Simulation summary

| Compound | Symmetry | Functional | Result |
|---|---|---|---|
| Sc6Ni2Rh | Immm | r²SCAN | Sc 3d partial density of states at the Fermi level per eV per Sc atom 0.88; Ni 3d partial density of states at the Fermi level per eV per Ni atom 0.33; Rh 4d partial density of states at the Fermi level per eV per Rh atom 0.17 |
| BiZr2Se6 | C2/m | r2SCAN+rVV10 | Zr 4d partial density of states at the Fermi level per eV per Zr atom 0.077; Bi 6s partial density of states at the Fermi level per eV per Bi atom 0.081; Bi 6p partial density of states at the Fermi level per eV per Bi atom 0.040; Se 4p partial density of states at the Fermi level per eV per Se atom 0.38 |
| SrBi5O9 | P1 | r2SCAN+rVV10 | Sr 4d partial density of states at the Fermi level per eV per Sr atom 0.008; Bi 6s partial density of states at the Fermi level per eV per Bi atom 0.034; Bi 6p partial density of states at the Fermi level per eV per Bi atom 0.012; O 2p partial density of states at the Fermi level per eV per O atom 0.043 |
| Sc6BS5 | C2/m | r²SCAN | Sc 3d partial density of states at the Fermi level per eV per Sc atom 0.66; B 2p partial density of states at the Fermi level per eV per B atom 0.089; S 3p partial density of states at the Fermi level per eV per S atom 0.053 |
| LaY2GaC | P4/mmm | r²SCAN | La 5d partial density of states at the Fermi level per eV per La atom 0.21; La 4f partial density of states at the Fermi level per eV per La atom 0.022; Y 4d partial density of states at the Fermi level per eV per Y atom 0.27; Ga 4s partial density of states at the Fermi level per eV per Ga atom 0.004; Ga 4p partial density of states at the Fermi level per eV per Ga atom 0.38; C 2p partial density of states at the Fermi level per eV per C atom 0.11 |
| skutterudite LaRu4As12 | - | r²SCAN | La 5d partial density of states at the Fermi level per eV per La atom 0.12; La 4f partial density of states at the Fermi level per eV per La atom 0.21; Ru 4d partial density of states at the Fermi level per eV per Ru atom 0.41; As 4s partial density of states at the Fermi level per eV per As atom 0.011; As 4p partial density of states at the Fermi level per eV per As atom 0.36 |
| Au6Sn2Sb | C2/m | r²SCAN | Au 5d partial density of states at the Fermi level per eV per Au atom 0.081; Sn 5s partial density of states at the Fermi level per eV per Sn atom 0.088; Sn 5p partial density of states at the Fermi level per eV per Sn atom 0.37; Sb 5s partial density of states at the Fermi level per eV per Sb atom 0.046; Sb 5p partial density of states at the Fermi level per eV per Sb atom 0.51 |
| TiNi6Sn | P4/mmm | r²SCAN | Ti 3d partial density of states at the Fermi level per eV per Ti atom 0.15; Ni 3d partial density of states at the Fermi level per eV per Ni atom 0.29; Sn 5s partial density of states at the Fermi level per eV per Sn atom 0.016; Sn 5p partial density of states at the Fermi level per eV per Sn atom 0.19 |
| NbBeSi | Pnma | r²SCAN | Nb 4d partial density of states at the Fermi level per eV per Nb atom 0.79; Si 3p partial density of states at the Fermi level per eV per Si atom 0.10 |
| Mg3MnPd12 | P4/mmm | r²SCAN | Mn 3d partial density of states at the Fermi level per eV per Mn atom 0.24; Pd 4d partial density of states at the Fermi level per eV per Pd atom 0.98 |
| ordered ScMg0.5Zn0.5 | P4/mmm | r²SCAN | Sc 3d partial density of states at the Fermi level per eV per Sc atom 1.56; Zn 3d partial density of states at the Fermi level per eV per Zn atom 0.029 |
| Zr2Ni9Cu | P4/mmm | r²SCAN | Zr 4d partial density of states at the Fermi level per eV per Zr atom 0.26; Ni 3d partial density of states at the Fermi level per eV per Ni atom 0.50; Cu 3d partial density of states at the Fermi level per eV per Cu atom 0.31 |